Within r²SCAN with HSE06 band edges, Si incorporated on the B sublattice in Mg5(BO3)3F (space group Pnma, orthorhombic) (crystallographic site 8d, x/a = 0.07, y/b = 0.58, z/c = 0.04) is found to have a transition level above valence band (+1/-1) of 5.30 eV and a transition level below conduction band (+1/-1) of 1.97 eV.